Simulation summary

According to r2SCAN with HSE06 band edges, a V(O) center in B3 Ca5 F1 O9 (space group Cm) (site 4b at 0.43 0.23 0.24) (remark: further charges may be stable) has a transition level above valence band (+2/+1) of 2.94 eV, a transition level below conduction band (+2/+1) of 3.10 eV, a transition level above valence band (+1/0) of 3.47 eV and a transition level below conduction band (+1/0) of 2.58 eV.

At the DFT (LDA) level, Cr3 Cu2 Nb1 S8 (space group R-3m) shows a net magnetic moment of 0.6 μB/atom.